Simulation summary

1. Y3FeSi3 in #12: r²SCAN elastic constant C11 175 GPa, elastic constant C12 54.8 GPa, elastic constant C13 32.1 GPa, elastic constant C22 178 GPa, elastic constant C23 56.0 GPa, elastic constant C33 192 GPa